First-principles data

Task: estimate the PBEsol result for Tc4Os4CN (P-6m2).
Answer: unit cell volume 121.6 Å³ and number of formula units Z 1

Q: What does PBEsol give for ScPtPdZn (I4̄m2)?
A: The unit cell volume is 122.6 Å³ and the number of formula units Z is 2.